First-principles data

tetragonal RbSn2Br5 (rubidium tin bromide) (I4/mcm), Sn vacancy, in the growth limit that most favours this defect by r2SCAN+rVV10 with HSE06 band edges (remark: further charges may be stable) → formation energy with Fermi level in mid gap 0.54 eV